First-principles data

* Ag4AlIn3Te8 in C2: PET-OMat-S (machine-learned potential) unit cell volume 1092 Å³, number of formula units Z 2
* GaInAlN3 in C2/m: PBEsol unit cell volume 242.1 Å³, number of formula units Z 4, volume per atom 10.09 Å³
* Ca4Cu2SO5 in C2/m: PBEsol unit cell volume 353.2 Å³, number of atoms in the cell 24, volume per atom 14.72 Å³
* CaY3Mg6 in P21/m: r2SCAN unit cell volume (20 atoms) 545.2 Å³
* SrMgIr2O6 in P-31m: r2SCAN unit cell volume (Z = 1) 137.5 Å³, volume per atom 13.75 Å³
* PbSiS4 in I-4: r2SCAN unit cell volume (12 atoms) 319.4 Å³, volume per atom 26.62 Å³
* Y6Hf7P14 in R-3: r2SCAN unit cell volume (hexagonal axes, Z = 3) 1673 Å³
* Zn3SeTe2 in P-3m1: PBEsol unit cell volume (Z = 1) 127.4 Å³, volume per atom 21.24 Å³
* MgY2Zn4 in C2/m: GAM unit cell volume (Z = 2) 294.5 Å³
* BaCo2P4 in I4/mmm: PBEsol unit cell volume 234.8 Å³, number of atoms in the cell 14
* Sr3Ag4Sn4 in Immm: r2SCAN unit cell volume (Z = 2) 579.5 Å³
* AuO2 in R-3m: optB88-vdW unit cell volume (hexagonal axes) 114.8 Å³, number of atoms in the cell 9
* ordered In0.5Ga0.5P in P3m1: PET-MAD-S 1.6+D3(BJ) (machine-learned potential) unit cell volume (4 atoms) 90.46 Å³, volume per atom 22.62 Å³
* CaSO4 in P42nm: r2SCAN unit cell volume (Z = 2) 192.6 Å³
* BaMnSO in P21/m: PBEsol unit cell volume 151.7 Å³, number of formula units Z 2
* Tl2TeI6 in P21/c: optB86b-vdW unit cell volume 720.2 Å³, number of atoms in the cell 18, volume per atom 40.01 Å³
* IrNiSi2 in Pmn21: PBE unit cell volume 108.3 Å³, number of atoms in the cell 8
* CuAlTe2 in I-42d: r2SCAN unit cell volume 438.6 Å³, number of atoms in the cell 16
* HfZr4Zn in P4/mmm: r2SCAN unit cell volume (Z = 1) 129.9 Å³, volume per atom 21.65 Å³
* SbAlPAs in Cc: MACE-MPA-0 (machine-learned potential) unit cell volume 380.0 Å³, number of formula units Z 4
* GaInAsN in P3m1: LDA unit cell volume 72.35 Å³, number of atoms in the cell 4
* η-AuSn4 in Ccce: PBE unit cell volume 528.0 Å³, number of formula units Z 4
* SnGe in P63mc: PBEsol unit cell volume 113.8 Å³, number of formula units Z 2
* Nd2Co2Al in Immm: r2SCAN unit cell volume (10 atoms) 205.1 Å³
* tetragonal CoSe in P4/nmm: r²SCAN+rVV10 unit cell volume (4 atoms) 73.52 Å³
* Zr8Sn4CN3 in P-3m1: r2SCAN unit cell volume 280.2 Å³, number of atoms in the cell 16
* CuMo2Cl7 in P21/m: r²SCAN+rVV10 unit cell volume (Z = 2) 480.6 Å³, volume per atom 24.03 Å³
* InGa3N4 in R3m: GFN1-xTB (tight binding) unit cell volume (hexagonal axes) 333.0 Å³, number of formula units Z 3
* CaSb2O(PO4)2 in Pnma: r2SCAN unit cell volume 760.5 Å³, number of formula units Z 4
* Hf2ON2 in P1: HSE06 unit cell volume 508.0 Å³, number of formula units Z 8, volume per atom 12.70 Å³
* CrNi8Ir2 in C2/m: r2SCAN unit cell volume (22 atoms) 252.3 Å³, volume per atom 11.47 Å³
* TaNb7 in P4/mmm: GFN1-xTB (tight binding) unit cell volume 150.2 Å³, number of formula units Z 1